DFT results

* Zr4C (space group Pm-3m): PET-OMAD-S (machine-learned potential) cell volume (5 atoms) 95.35 Å³, volume per atom 19.07 Å³